DFT results

compound	symmetry	theory	cell efficiency under the laser at 638 nm [%]	fill factor under the laser at 638 nm [%]	short-circuit current per watt under the laser at 638 nm [mA/W]	open-circuit voltage under the laser at 638 nm [V]
Cu3In2Ga3P2S6	P-4m2	a photovoltaic cell's simulation (drift-diffusion, with HSE06's gap and AMSET on r2SCAN's bands)	42.8	82	498	1.05